Computed values

Crystal & Space group & System & Theory & Result \\
\hline
SrW0.75Cr0.25O4 & I41/a & random alloy & HSE & calculated fundamental gap including spin–orbit effects 4.23 eV \\
tetragonal zinc thiogallate & P-42m, tetragonal & - & r²SCAN & shear modulus 35 GPa; Young's modulus 87 GPa \\
tetragonal CaCuAlGe2 & I-4m2, tetragonal & - & r²SCAN & distance between the nearest aluminum and germanium atoms 2.52 Å; distance between the nearest copper and germanium atoms 2.52 Å; distance between the nearest calcium and germanium atoms 3.19 Å \\
hexagonal La2Pt2GeAs & P-6m2, hexagonal & - & r²SCAN & La 5d partial density of states at the Fermi level per eV per La atom 0.44; La 4f partial density of states at the Fermi level per eV per La atom 0.068; Pt 5d partial density of states at the Fermi level per eV per Pt atom 0.32; Ge 4s partial density of states at the Fermi level per eV per Ge atom 0.015; Ge 4p partial density of states at the Fermi level per eV per Ge atom 0.84; As 4s partial density of states at the Fermi level per eV per As atom 0.010 \\
trigonal LaScPd2Sn2 & P-3m1, trigonal & - & r²SCAN & reflection dip wavelength λ_dip 650 nm; reflectivity at the dip wavelength 38 % \\
Rb2SnI6 & Fm-3m & - & r2SCAN+rVV10 & mean energy of the filled iodine 5p states measured from the valence band edge -1.44 eV \\
LaTi2Fe9 & R-3m & - & r²SCAN & total magnetic moment per atom 1.50 μ_B/atom \\
rhombohedral YMg3Zn8 & R3m, rhombohedral & - & r²SCAN & Drude plasma energy ħΩ_p 4.41 eV; Fermi velocity vF (rms) 6.50 ×10⁵ m/s; electrical resistivity times electron MFP 18.2 ×10⁻¹⁶ Ω m²; minimum plasma frequency 4.14 eV; maximum plasma frequency 4.54 eV; resistivity–mean free path product along the best axis 17.0 ×10⁻¹⁶ Ω m² \\